Simulation summary

We ran r2SCAN on the (100) surface of Ru5Si3 (Pbam) (ending in half a plane of RuSi over Si) and found that its surface energy is 2.48 J/m2.

When n-type carriers in Ba3O9SrTa2 (P6_3/mmc) is calculated with r2SCAN with spin–orbit coupling, the Seebeck coefficient at 300 K (doping 1e+18 per cm³) is -583 μV/K, the Seebeck coefficient at 300 K (doping 1e+19 per cm³) is -388 μV/K, the Seebeck coefficient at 300 K (doping 1e+20 per cm³) is -222 μV/K and the Seebeck coefficient at 300 K (doping 1e+21 per cm³) is -101 μV/K.

When Hg4MgSeTe4 (Imm2) is calculated with PBEsol (remark: without LO-TO splitting), the highest zone-center phonon frequency is 261 cm-1.

We ran r2SCAN on GeIrSn2Sr (I4mm) and found that its field gradient Vzz (Ge) is -12.4 ×10²¹ V/m², its field gradient's asymmetry (Ge) is 0.00, its quadrupole coupling size (Ge) is 58.9 MHz and its highest NQR line (Ge) is 9.82 MHz.